Calculated properties

## ordered In₀.₇₅Ga₀.₂₅ (Cmcm, #63)
r2SCAN results
Im ε_inter at ħω = 3 eV: 4.4
Im ε_inter at ħω = 5 eV: 1.1

## PuZnCd₂O₆ (R3, #146)
r2SCAN results
E above hull: 53 meV/atom
cohesive energy Ec: 4.24 eV atom⁻¹
D_calc: 8.26 g/cc
spin-orbit-corrected formation energy per atom: -1.901 eV atom⁻¹